{"compound": "BeCd2SSe2", "space_group": "P3m1, no. 156", "method": "HLE17", "mean electron effective mass [m_e]": 0.21}
{"compound": "Ru6MoSc5", "space_group": "Immm, no. 71", "method": "r2SCAN", "formation energy [eV/atom]": -0.5}
{"compound": "Bi2ScO4Cl", "space_group": "P4/mmm", "method": "r2SCAN", "distance to the next valence band [eV]": 0.98}
{"compound": "Hf2SnC MAX phase", "space_group": "P63/mmc", "method": "r2SCAN0", "isotropic shear modulus [GPa]": 91.4, "isotropic Young's modulus [GPa]": 229, "isotropic Poisson's ratio": 0.252, "elastic constant C11 [GPa]": 253, "elastic constant C12 [GPa]": 79.9, "elastic constant C13 [GPa]": 113, "experiment": "Young's modulus 237 GPa (211 MAX phase)"}